First-principles data

## amorphous Mg70Ga20Zn10
r²SCAN results
remark: a learned potential made the glass; not converged
300 K thermopower: 1.0 μV K⁻¹

## a-Ti56Ta18Zr12Si14 (at.%)
r²SCAN results
remark: a learned potential made the glass; some cells are partly ordered; not converged
300 K thermopower: 2.4 μV K⁻¹

## a-Zr62Cu38 (at.%)
r²SCAN results
remark: a learned potential made the glass; not converged
300 K thermopower: 0.4 μV K⁻¹

## amorphous W64Y36
r²SCAN results
remark: a learned potential made the glass; the alloy has partly unmixed; not converged
300 K thermopower: 1.7 μV K⁻¹